{"formula": "Y3CoGe7", "sg": "No. 38", "xc": "r2SCAN", "energy above the ground-state hull [meV per atom]": 66, "atomisation energy per atom [eV per atom]": 4.58, "DOS at E_F [per eV per atom]": 0.32, "bare linear specific-heat coefficient γ_b [mJ/(mol K²)]": 8.4, "calculated density [g/cm3]": 6.51}
{"formula": "FeRhSb4", "sg": "No. 2", "xc": "r2SCAN", "energy above the ground-state hull [meV per atom]": 90, "atomisation energy per atom [eV per atom]": 3.59, "DOS at E_F [per eV per atom]": 0.45, "bare linear specific-heat coefficient γ_b [mJ/(mol K²)]": 6.36, "calculated density [g/cm3]": 8.24, "formation energy with SOC [eV per atom]": -0.203}
{"formula": "Ag5NiSn2", "sg": "R3m", "case": "on the lattice of Cu5NiSn2", "xc": "PBEsol+DMFT", "electronic specific heat coefficient C_el/T [mJ/(mol K²)]": 4.808}
{"formula": "YZrAs2", "sg": "No. 166", "xc": "r2SCAN", "energy above the ground-state hull [meV per atom]": 26, "atomisation energy per atom [eV per atom]": 5.44, "DOS at E_F [per eV per atom]": 0.44, "bare linear specific-heat coefficient γ_b [mJ/(mol K²)]": 4.12, "calculated density [g/cm3]": 6.16}
{"formula": "Ba2Gd2Cu2Ti2O11", "sg": "No. 26", "xc": "a learned potential, harmonic, at constant volume, without any electrons' part, on a structure that the potential relaxed and DFT didn't", "harmonic vibrational heat capacity at T = 298 K using a machine-learning force field (MLFF) [J/(mol K)]": 380}
{"formula": "Ni5Ge2", "sg": "No. 185", "xc": "r2SCAN", "energy above the ground-state hull [meV per atom]": 15, "atomisation energy per atom [eV per atom]": 4.67, "DOS at E_F [per eV per atom]": 0.59, "bare linear specific-heat coefficient γ_b [mJ/(mol K²)]": 9.80, "calculated density [g/cm3]": 9.06}
{"formula": "Mg2CoAg", "sg": "P4/mmm", "xc": "r2SCAN", "remark": "doubtful: a missing or small moment may come from starting with too little spin, or none", "lowest q = 0 optical phonon frequency ν_opt (minus sign if imaginary) [cm-1]": 123.0, "mean coefficient of linear thermal expansion at T = 300 K [×10⁻⁶ K⁻¹]": 16.49, "mode-averaged Grüneisen parameter at T = 300 K": 1.702, "isobaric heat capacity at 300 K [J/(mol K)]": 95.40, "absolute entropy at 298.15 K [J/(mol K)]": 124.36}
{"formula": "BaYb2Sb2", "sg": "No. 164", "xc": "r²SCAN+rVV10", "energy above the ground-state hull [meV per atom]": 58, "atomisation energy per atom [eV per atom]": 3.65, "DOS at E_F [per eV per atom]": 0.90, "bare linear specific-heat coefficient γ_b [mJ/(mol K²)]": 10.60, "calculated density [g/cm3]": 6.41, "formation energy with SOC [eV per atom]": -1.173}
{"formula": "Cs3TaS4", "sg": "Pnma", "xc": "r²SCAN+rVV10", "phonon contribution to the entropy (T = 50 K) [J/(mol K)]": 79.2, "phonon contribution to the entropy (T = 100 K) [J/(mol K)]": 164.0, "phonon contribution to the entropy (T = 200 K) [J/(mol K)]": 274.4, "phonon contribution to the entropy (T = 298 K) [J/(mol K)]": 347.2, "phonon contribution to the entropy (T = 600 K) [J/(mol K)]": 481.6, "phonon contribution to the entropy (T = 1000 K) [J/(mol K)]": 582.4}
{"formula": "EuOF", "sg": "R-3m", "xc": "r2SCAN", "phonon contribution to the entropy (T = 50 K) [J/(mol K)]": 4.2, "phonon contribution to the entropy (T = 100 K) [J/(mol K)]": 18.0, "phonon contribution to the entropy (T = 200 K) [J/(mol K)]": 47.7, "phonon contribution to the entropy (T = 298 K) [J/(mol K)]": 71.4, "phonon contribution to the entropy (T = 600 K) [J/(mol K)]": 119.4, "phonon contribution to the entropy (T = 1000 K) [J/(mol K)]": 156.6}
{"formula": "MgPd5Cu2", "sg": "No. 139", "xc": "PBEsol+DMFT", "electronic specific heat coefficient C_el/T [mJ/(mol K²)]": 8.648}
{"formula": "Ba4Pt2Au5", "sg": "No. 10", "xc": "r2SCAN", "energy above the ground-state hull [meV per atom]": 68, "atomisation energy per atom [eV per atom]": 4.10, "DOS at E_F [per eV per atom]": 0.25, "bare linear specific-heat coefficient γ_b [mJ/(mol K²)]": 6.6, "calculated density [g/cm3]": 10.09, "formation energy with SOC [eV per atom]": -0.744}
{"formula": "Co2AlGa3", "sg": "Pn-3m", "xc": "PBEsol+DMFT", "electronic specific heat coefficient C_el/T [mJ/(mol K²)]": 13.248}
{"formula": "ErNi9In2", "sg": "No. 127", "xc": "r2SCAN", "energy above the ground-state hull [meV per atom]": 17, "DOS at E_F [per eV per atom]": 0.77, "bare linear specific-heat coefficient γ_b [mJ/(mol K²)]": 21.8, "calculated density [g/cm3]": 9.64, "net moment of the non-4f electrons [μB per formula unit]": 0.00}
{"formula": "silicon oxide phosphate (Si5O(PO4)6)", "sg": "No. 148", "xc": "r2SCAN", "phonon contribution to the entropy (T = 50 K) [J/(mol K)]": 14, "phonon contribution to the entropy (T = 100 K) [J/(mol K)]": 76, "phonon contribution to the entropy (T = 200 K) [J/(mol K)]": 248, "phonon contribution to the entropy (T = 298 K) [J/(mol K)]": 425, "phonon contribution to the entropy (T = 600 K) [J/(mol K)]": 868, "phonon contribution to the entropy (T = 1000 K) [J/(mol K)]": 1274}
{"formula": "Pd3Sb2", "sg": "No. 72", "xc": "PBEsol+DMFT", "electronic specific heat coefficient C_el/T [mJ/(mol K²)]": 4.640}
{"formula": "Zr3Al4C6", "sg": "R-3m", "xc": "r2SCAN", "energy above the ground-state hull [meV per atom]": 33, "atomisation energy per atom [eV per atom]": 6.52, "DOS at E_F [per eV per atom]": 0.15, "bare linear specific-heat coefficient γ_b [mJ/(mol K²)]": 4.5, "calculated density [g/cm3]": 4.76}
{"formula": "D03 Mg3Y", "sg": "Fm-3m", "xc": "PET-OMAD-S (machine-learned potential)", "lowest q = 0 optical phonon frequency ν_opt (minus sign if imaginary) [cm-1]": 171.5, "mean coefficient of linear thermal expansion at T = 300 K [×10⁻⁶ K⁻¹]": 20.96, "mode-averaged Grüneisen parameter at T = 300 K": 1.494, "isobaric heat capacity at 300 K [J/(mol K)]": 96.56, "absolute entropy at 298.15 K [J/(mol K)]": 133.92}
{"formula": "Ru2NiAl3", "sg": "No. 123", "xc": "PBEsol+DMFT", "electronic specific heat coefficient C_el/T [mJ/(mol K²)]": 7.782}
{"formula": "cesium hexachlorouranate(IV) (Cs2UCl6)", "sg": "No. 164", "xc": "r²SCAN+U", "phonon contribution to the entropy (T = 50 K) [J/(mol K)]": 99.9, "phonon contribution to the entropy (T = 100 K) [J/(mol K)]": 204.3, "phonon contribution to the entropy (T = 200 K) [J/(mol K)]": 338.4, "phonon contribution to the entropy (T = 298 K) [J/(mol K)]": 423.9, "phonon contribution to the entropy (T = 600 K) [J/(mol K)]": 576.9, "phonon contribution to the entropy (T = 1000 K) [J/(mol K)]": 691.2}
{"formula": "Ra2EuUO6", "sg": "No. 14", "xc": "r2SCAN", "atomisation energy per atom [eV per atom]": 6.10, "DOS at E_F [per eV per atom]": 1.08, "bare linear specific-heat coefficient γ_b [mJ/(mol K²)]": 25.5, "calculated density [g/cm3]": 8.86, "formation energy with SOC [eV per atom]": -3.359}
{"formula": "Sr5LaMg6", "sg": "No. 71", "xc": "r2SCAN", "energy above the ground-state hull [meV per atom]": 41, "atomisation energy per atom [eV per atom]": 1.98, "DOS at E_F [per eV per atom]": 0.90, "bare linear specific-heat coefficient γ_b [mJ/(mol K²)]": 25.4, "calculated density [g/cm3]": 2.78}
{"formula": "Zr5CTe3", "sg": "No. 62", "xc": "r²SCAN, harmonic, at constant volume", "harmonic heat capacity C_V at 298 K (r2SCAN) [J/(mol K)]": 206.1}
{"formula": "MoPt", "sg": "Pmma", "xc": "PBEsol+DMFT", "electronic specific heat coefficient C_el/T [mJ/(mol K²)]": 4.242}